First-principles data

When PdAg2 (space group I4/mmm) is calculated with r²SCAN with the coupling to phonons, the Sommerfeld coefficient γ in r2SCAN is 2.78 mJ/(mol K²).
We ran r²SCAN with the coupling to phonons on tetragonal InAcLa2 (space group P4/mmm) and found that its Sommerfeld coefficient γ in r2SCAN is 59.66 mJ/(mol K²).
We ran r²SCAN with the coupling to phonons on rhombohedral Al3AgCa2 (space group R-3m) and found that its Sommerfeld coefficient γ in r2SCAN is 9.25 mJ/(mol K²).
We ran r²SCAN with the coupling to phonons on Mo4ReP5 (space group P-6m2) and found that its Sommerfeld coefficient γ in r2SCAN is 12.29 mJ/(mol K²).
When orthorhombic Au2Rh2Ac3 (space group Cmmm) is calculated with r²SCAN with the coupling to phonons, the Sommerfeld coefficient γ in r2SCAN is 18.12 mJ/(mol K²).
We ran r²SCAN with the coupling to phonons on cubic Al4DyLa (space group F-43m) and found that its Sommerfeld coefficient γ in r2SCAN is 29.82 mJ/(mol K²).
We ran r²SCAN with the coupling to phonons on BaTa2Nb2O6 (space group P4/mmm) and found that its Sommerfeld coefficient γ in r2SCAN is 5.66 mJ/(mol K²).
When cubic NbBaO3 is calculated with r²SCAN with the coupling to phonons, the Sommerfeld coefficient γ in r2SCAN is 3.53 mJ/(mol K²).
We ran r²SCAN with the coupling to phonons on tetragonal TcRe2Si2 (space group I4/mmm) and found that its Sommerfeld coefficient γ in r2SCAN is 4.30 mJ/(mol K²).
When Ir3Be2Si (space group P-3m1) is calculated with r²SCAN with the coupling to phonons, the Sommerfeld coefficient γ in r2SCAN is 2.24 mJ/(mol K²).
We ran r²SCAN with the coupling to phonons on hexagonal Sn2Na (space group P6/mmm) and found that its Sommerfeld coefficient γ in r2SCAN is 4.57 mJ/(mol K²).
We ran r²SCAN with the coupling to phonons on Li6TlGe (space group P4/mmm) and found that its Sommerfeld coefficient γ in r2SCAN is 10.33 mJ/(mol K²).